DFT results

Q: What does r2SCAN give for La3TcO9B in P63?
A: The volume of the unit cell is 367.4 Å³, the number of formula units Z is 2 and the volume per atom is 13.12 Å³.

Q: What does PET-OMAD-S (machine-learned potential) give for hcp aluminum?
A: The unit cell volume is 32.57 Å³ and the number of atoms in the cell is 2.

Q: What does r2SCAN give for CoNb in Pnma?
A: The conventional cell volume is 113.2 Å³ and the number of atoms in the cell is 8.

Task: estimate the r2SCAN result for MgAg3Al2 in P63/mmc.
Answer: unit-cell volume (12 atoms) 206.0 Å³

Task: estimate the r2SCAN result for Bi4Pt3La3 in I-43d.
Answer: volume of the unit cell 1070 Å³ and number of atoms in the cell 40

Q: What does PBEsol give for strontium carbide (SrC2) in P2?
A: The cell volume V is 199.2 Å³ and the number of atoms in the cell is 12.

Q: What does BLYP+D3 give for Ba2KSbO in P4/mmm?
A: The unit cell volume (5 atoms) is 159.6 Å³.

Task: estimate the PET-OMATPES (a learned potential that was trained on r2SCAN), at its own relaxed structure and not DFT's result for PbB4O7 in Pmn21.
Answer: unit cell volume 205.9 Å³ and number of formula units Z 2

Q: What does r2SCAN+rVV10 give for rock-salt VN in Fm-3m?
A: The unit cell volume is 70.88 Å³ and the number of formula units Z is 4.

Task: estimate the MACE-MPA-0+D3(BJ) (machine-learned potential) result for Zn5PbS6 in P3m1.
Answer: cell volume V 255.8 Å³ and number of atoms in the cell 12

Q: What does MACE-MPA-0 (machine-learned potential) give for Ba2BiAsO6 in Fm-3m?
A: The volume of the unit cell is 603.0 Å³, the number of atoms in the cell is 40 and the volume per atom is 15.07 Å³.

Task: estimate the HISS result for MnCo in Pnma.
Answer: cell volume V 77.72 Å³ and number of atoms in the cell 8

Q: What does PBEsol give for AlTa2 in P-62m?
A: The conventional cell volume (6 atoms) is 102.4 Å³.

Q: What does HSE06 give for AlGaBSb3 in Cm?
A: The cell volume (Z = 2) is 299.6 Å³.

Task: estimate the PET-OMat-S (machine-learned potential) result for Sr5Ca3N4Se in Cm.
Answer: cell volume (26 atoms) 671.9 Å³ and volume per atom 25.84 Å³

Task: estimate the PBE+D3(BJ) result for TaWS4 in P-3m1.
Answer: volume of the conventional unit cell (Z = 2) 217.1 Å³